DFT results

crystal	symmetry	method	remark	result
PtSeO3	P21/m	r2SCAN with spin–orbit coupling	-	thermoelectric power of the undoped crystal at 900 K -372 μV/K
gold phosphide (Au2P3)	C2/m	r2SCAN with spin–orbit coupling	The undoped crystal's own electrons and holes change the coefficient by 10 μV/K or more up to 10²⁰ per cm³ at 300 K, up to 10²⁰ at 600 K and up to 10²⁰ at 900 K, and the second set's often at heavier doping and lower temperature too. Those values hang on the overlap, and on giving electrons and holes the same relaxation time. r2SCAN can close a real gap. HSE06 gives these bands no gap	undoped Seebeck coefficient along the third-best conducting direction at room temperature 3 μV/K; undoped Seebeck coefficient along the third-best conducting direction at 600 K -21 μV/K; undoped Seebeck coefficient along the third-best conducting direction at 900 K -56 μV/K
Zn2Sn2SbAs3	C2	r2SCAN with spin–orbit coupling	The undoped crystal's own electrons and holes change the coefficient by 10 μV/K or more up to 10¹⁸ per cm³ at 300 K, up to 10¹⁹ at 600 K and up to 10¹⁹ at 900 K, and the second set's often at heavier doping and lower temperature too. Those values, of which some even have their sign reversed, hang on the gap, and on giving electrons and holes the same relaxation time. r2SCAN usually makes a gap too narrow. HSE06 gives these bands a gap of 0.46 eV	intrinsic Seebeck coefficient along the direction of highest electrical conductivity at room temperature -100 μV/K; intrinsic Seebeck coefficient along the direction of highest electrical conductivity at 600 K -72 μV/K; intrinsic Seebeck coefficient along the direction of highest electrical conductivity at 900 K -73 μV/K; thermopower S at room temperature (undoped, direction of second-highest electrical conductivity) -152 μV/K; thermopower S at 600 K (undoped, direction of second-highest electrical conductivity) -102 μV/K; thermopower S at 900 K (undoped, direction of second-highest electrical conductivity) -103 μV/K
magnesium phosphide (MgP2)	Cmce	r2SCAN with spin–orbit coupling	The undoped crystal's own electrons and holes change the coefficient by 10 μV/K or more up to 10¹⁸ per cm³ at 900 K, and the second set's often at heavier doping and lower temperature too. Those values hang on the gap, and on giving electrons and holes the same relaxation time. r2SCAN usually makes a gap too narrow. HSE06 gives these bands a gap of 1.30 eV	intrinsic a-axis thermopower at 600 K -386 μV/K; intrinsic a-axis thermopower at 900 K -282 μV/K; Sb (undoped, 600 K) -377 μV/K; Sb (undoped, 900 K) -285 μV/K; thermopower S (undoped, c direction, 600 K) -538 μV/K; thermopower S (undoped, c direction, 900 K) -355 μV/K
Hg3Se2S	Cc	r2SCAN with spin–orbit coupling	The undoped crystal's own electrons and holes change the coefficient by 10 μV/K or more up to 10¹⁹ per cm³ at 300 K, up to 10²⁰ at 600 K and up to 10²⁰ at 900 K, and the second set's often at heavier doping and lower temperature too. Those values, of which some even have their sign reversed, hang on the gap, and on giving electrons and holes the same relaxation time. r2SCAN can close a real gap. HSE06 gives these bands no gap	intrinsic Seebeck coefficient along the direction of highest electrical conductivity at room temperature -48 μV/K; intrinsic Seebeck coefficient along the direction of highest electrical conductivity at 600 K -39 μV/K; intrinsic Seebeck coefficient along the direction of highest electrical conductivity at 900 K -31 μV/K; thermopower S at room temperature (undoped, direction of second-highest electrical conductivity) -54 μV/K; thermopower S at 600 K (undoped, direction of second-highest electrical conductivity) -43 μV/K; thermopower S at 900 K (undoped, direction of second-highest electrical conductivity) -34 μV/K
GeP7	P21/c	r2SCAN with spin–orbit coupling	The undoped crystal's own electrons and holes change the coefficient by 10 μV/K or more up to 10¹⁹ per cm³ at 900 K, and the second set's often at heavier doping and lower temperature too. Those values hang on the gap, and on giving electrons and holes the same relaxation time. r2SCAN usually makes a gap too narrow. HSE06 gives these bands a gap of 1.12 eV	thermoelectric power of the undoped crystal at 600 K 100 μV/K; thermoelectric power of the undoped crystal at 900 K 94 μV/K
ordered Ba0.5Sr0.5As	P-62m	HSE06 with spin–orbit coupling	-	intrinsic a-axis thermopower at 600 K 218 μV/K; intrinsic a-axis thermopower at 900 K 215 μV/K; thermopower S (undoped, c direction, 600 K) -590 μV/K; thermopower S (undoped, c direction, 900 K) -496 μV/K
ordered W0.5Mo0.5S2	P-6m2	HSE06 with spin–orbit coupling	-	intrinsic a-axis thermopower at 900 K -125 μV/K
thallium(I) trithiocarbonate (Tl2CS3)	C2/c	r2SCAN with spin–orbit coupling	-	thermoelectric power of the undoped crystal at 900 K -290 μV/K
palladium(II) selenide (PdSe)	P42/m	r2SCAN with spin–orbit coupling	The undoped crystal's own electrons and holes change the coefficient by 10 μV/K or more up to 10²⁰ per cm³ at 300 K, up to 10²¹ at 600 K and up to 10²¹ at 900 K, and the second set's often at heavier doping and lower temperature too. Those values, of which some even have their sign reversed, hang on the overlap, and on giving electrons and holes the same relaxation time. r2SCAN can close a real gap. HSE06 gives these bands a gap of 0.29 eV	intrinsic a-axis thermopower at room temperature -2 μV/K; intrinsic a-axis thermopower at 600 K -28 μV/K; intrinsic a-axis thermopower at 900 K -54 μV/K; thermopower S (undoped, c direction, 300 K) 31 μV/K; thermopower S (undoped, c direction, 600 K) 32 μV/K; thermopower S (undoped, c direction, 900 K) -1 μV/K
Sr4(CN2)N2	Pnma	r2SCAN with spin–orbit coupling	The undoped crystal's own electrons and holes change the coefficient by 10 μV/K or more up to 10¹⁸ per cm³ at 900 K, and the second set's often at heavier doping and lower temperature too. Those values hang on the gap, and on giving electrons and holes the same relaxation time. r2SCAN usually makes a gap too narrow; The holes are so heavy that they may hop rather than move in bands, which the calculation assumes	intrinsic a-axis thermopower at 900 K -708 μV/K; Sb (undoped, 900 K) -840 μV/K; thermopower S (undoped, c direction, 900 K) -835 μV/K
ordered Ba3As0.5P1.5	R3	HSE06 with spin–orbit coupling	-	intrinsic a-axis thermopower at 900 K -639 μV/K; thermopower S (undoped, c direction, 900 K) -691 μV/K